Simulation summary

[r²SCAN] Co2Mn (Cmcm, #63): magnetic moment per atom = 2.35 μ_B/atom
[r2SCAN+rVV10] In2AlAsSe3 (Cm): magnetic moment per atom = 0.00 μ_B/atom
[PBEsol] Pt7Co6Fe (C2/m, #12), +1% biaxial strain in the (001) plane: magnetic moment per atom = 1.18 μ_B/atom
[r²SCAN] ZnSc4Ga2SnS12 (P21): magnetic moment per atom = 0.00 μ_B/atom
[r2SCAN+U] LiAgUBr6 (Pnn2): magnetic moment per atom = 0.22 μ_B/atom
[HISS] Co6NiGe (P-6m2, #187) (remark: doubtful: the run may have ended in a false, metastable or unconverged electronic or spin state): magnetic moment per atom = 1.40 μ_B/atom
[r²SCAN] Al2MnCr4 (I4/mmm, #139): magnetic moment per atom = 0.00 μ_B/atom
[r²SCAN] Cu6FeO8 (Fm-3m): magnetic moment per atom = 0.26 μ_B/atom